First-principles data

| Compound | Functional | Calculated band gap of PtSe₂ [eV] | Calculated band gap of ZrSe₂ [eV] |
|---|---|---|---|
| 1L-ZrSe₂/1L-PtSe₂ | HSE06 with r²SCAN's spin-orbit shift | 1.741 | 1.075 |